| crystal | space group | functional | result |
|---|---|---|---|
| Ag2ScF6 | Pnnm | r2SCAN | DOS at E_F 0.10 per eV per atom |
| VRe | Pm-3m | r2SCAN | volume 13.8 Å³ per atom |